- CdZnSe2 (space group P3m1): Stillinger-Weber (force field) conventional cell volume 100.3 Å³, number of atoms in the cell 4, volume per atom 25.08 Å³
- CdBe4S2Se3 (space group Imm2): PBEsol conventional cell volume 352.3 Å³, number of formula units Z 2